r²SCAN gives Ba2FeTaO6 [Fm-3m] (remark: not the ground state) a unit cell volume (Z = 4) of 534.6 Å³.

r²SCAN predicts that YFeC2 [Amm2, No. 38] (remark: doubtful) has a unit cell volume (Z = 2) of 98.39 Å³.